First-principles data

HSE06 with spin–orbit coupling gives holes in NbVO5 (P4/nmm) a maximum power factor divided by relaxation time at 300 K of 31 ×10¹⁰ W/(m K² s), a maximum power factor divided by relaxation time at 600 K of 57 ×10¹⁰ W/(m K² s) and a maximum power factor divided by relaxation time at 900 K of 72 ×10¹⁰ W/(m K² s).
HSE06 with spin–orbit coupling gives holes in GaInCu2Se4 (I-4) a highest power factor normalised by the relaxation time at 300 K with a Seebeck coefficient of magnitude no less than 100 microvolts per K of 8.4 ×10¹⁰ W/(m K² s).
HSE06 with spin–orbit coupling gives electrons in MgSb4Se7 (C2/m) a maximum power factor divided by relaxation time at 300 K of 2.7 ×10¹⁰ W/(m K² s), a maximum power factor divided by relaxation time at 600 K of 11 ×10¹⁰ W/(m K² s) and a maximum power factor divided by relaxation time at 900 K of 25 ×10¹⁰ W/(m K² s).
HSE06 with spin–orbit coupling predicts that holes in Sr(ClO4)2·4H2O (P-1) (remark: The holes are so heavy that they may hop rather than move in bands, which the calculation assumes) has a maximum power factor divided by relaxation time at 300 K of 3.6 ×10¹⁰ W/(m K² s), a maximum power factor divided by relaxation time at 600 K of 3.6 ×10¹⁰ W/(m K² s) and a maximum power factor divided by relaxation time at 900 K of 3.4 ×10¹⁰ W/(m K² s).
HSE06 with spin–orbit coupling gives electron transport in IrAsP (P21/c) a maximum power factor divided by relaxation time at 300 K of 5.7 ×10¹⁰ W/(m K² s), a maximum power factor divided by relaxation time at 600 K of 23 ×10¹⁰ W/(m K² s) and a maximum power factor divided by relaxation time at 900 K of 43 ×10¹⁰ W/(m K² s).
r2SCAN with spin–orbit coupling gives holes in stannite-type CdCu2GeTe4 (remark: The undoped crystal's own electrons and holes change the coefficient by 10 μV/K or more up to 10¹⁹ per cm³ at 300 K, up to 10²⁰ at 600 K and up to 10²⁰ at 900 K, and the second set's often at heavier doping and lower temperature too. Those values, of which some even have their sign reversed, hang on the gap, and on giving electrons and holes the same relaxation time. r2SCAN usually makes a gap too narrow. HSE06 gives these bands a gap of 0.48 eV) a highest power factor normalised by the relaxation time at 300 K with a Seebeck coefficient of magnitude no less than 100 microvolts per K of 4.2 ×10¹⁰ W/(m K² s), a highest power factor normalised by the relaxation time at 600 K with a Seebeck coefficient of magnitude no less than 100 microvolts per K of 15 ×10¹⁰ W/(m K² s) and a highest power factor normalised by the relaxation time at 900 K with a Seebeck coefficient of magnitude no less than 100 microvolts per K of 35 ×10¹⁰ W/(m K² s).
r2SCAN with spin–orbit coupling gives holes in AuLaBaSeS2 (Cmcm) a maximum power factor divided by relaxation time at 300 K of 8.4 ×10¹⁰ W/(m K² s), a maximum power factor divided by relaxation time at 600 K of 18 ×10¹⁰ W/(m K² s) and a maximum power factor divided by relaxation time at 900 K of 26 ×10¹⁰ W/(m K² s).
r2SCAN with spin–orbit coupling gives holes in MoLaO5 (P21/c) (remark: The holes are so heavy that they may hop rather than move in bands, which the calculation assumes) a maximum power factor divided by relaxation time at 300 K of 3.5 ×10¹⁰ W/(m K² s), a maximum power factor divided by relaxation time at 600 K of 2.0 ×10¹⁰ W/(m K² s) and a maximum power factor divided by relaxation time at 900 K of 1.4 ×10¹⁰ W/(m K² s).
HSE06 with spin–orbit coupling predicts that holes in Cr2MgSrO8 (P-3m1) has a maximum power factor divided by relaxation time at 300 K of 8.3 ×10¹⁰ W/(m K² s), a maximum power factor divided by relaxation time at 600 K of 18 ×10¹⁰ W/(m K² s) and a maximum power factor divided by relaxation time at 900 K of 28 ×10¹⁰ W/(m K² s).
r2SCAN with spin–orbit coupling predicts that holes in Sr6Se5 (C2/m) (remark: The undoped crystal's own electrons and holes change the coefficient by 10 μV/K or more up to 10¹⁸ per cm³ at 300 K, up to 10²⁰ at 600 K and up to 10²⁰ at 900 K, and the second set's often at heavier doping and lower temperature too. Those values, of which some even have their sign reversed, hang on the gap, and on giving electrons and holes the same relaxation time. r2SCAN usually makes a gap too narrow. HSE06 gives these bands a gap of 0.71 eV) has a maximum power factor divided by relaxation time at 300 K of 14 ×10¹⁰ W/(m K² s), a maximum power factor divided by relaxation time at 600 K of 15 ×10¹⁰ W/(m K² s) and a maximum power factor divided by relaxation time at 900 K of 13 ×10¹⁰ W/(m K² s).
r2SCAN with spin–orbit coupling predicts that electron transport in CaSrBa2Se4 (P2/m) has a maximum power factor divided by relaxation time at 300 K of 9.9 ×10¹⁰ W/(m K² s), a maximum power factor divided by relaxation time at 600 K of 28 ×10¹⁰ W/(m K² s) and a maximum power factor divided by relaxation time at 900 K of 52 ×10¹⁰ W/(m K² s).
HSE06 with spin–orbit coupling gives holes in Bi2O3 (Pbcn) a maximum power factor divided by relaxation time at 300 K of 13 ×10¹⁰ W/(m K² s), a maximum power factor divided by relaxation time at 600 K of 24 ×10¹⁰ W/(m K² s) and a maximum power factor divided by relaxation time at 900 K of 30 ×10¹⁰ W/(m K² s).